First-principles data

Q: What does r2SCAN meta-GGA give for InAu₂LaGe (P4/nmm)?
A: The colour CIELAB (L*) is 77, the colour CIELAB (a*) is -1, the colour CIELAB (b*) is 1 and the colour CIELAB (C*) is 1.

Task: estimate the r2SCAN meta-GGA result for amorphous 75.8HfO₂–18La₂O₃–6.2Al₂O₃ (mol%) (remark: a learned potential made the glass).
Answer: static dielectric constant 20.364

Task: estimate the r2SCAN meta-GGA result for Si₂Se (Cmcm).
Answer: formation energy -0.20 eV per atom

Q: What does r2SCAN meta-GGA give for AgTe₂O₆ (P3̄1m) (remark: metallic, and in good metals electrons carry most of the heat)?
A: The bulk over shear modulus is 3.82, the longitudinal sound speed is 4.19 km/s, the transverse sound speed is 1.84 km/s, the mean sound speed is 2.08 km/s, the Debye temperature is 256 K and the minimum lattice thermal conductivity is 0.75 W/(m K).